{"compound": "Be2HgKF8", "space_group": "#12", "method": "r2SCAN", "volume of the unit cell (24 atoms) [Å³]": 344.2, "volume per atom [Å³]": 14.34}
{"compound": "15R-SiC", "method": "PBEsol", "volume of the unit cell (hexagonal axes, 30 atoms) [Å³]": 323.7}
{"compound": "BaNi2GeSi", "space_group": "Amm2", "method": "r²SCAN+rVV10", "volume of the unit cell [Å³]": 396.0, "number of formula units Z": 4}
{"compound": "Sc2MnRb3Se6", "space_group": "#12", "method": "r²SCAN+rVV10", "volume of the unit cell [Å³]": 638.6, "number of formula units Z": 2, "volume per atom [Å³]": 26.61}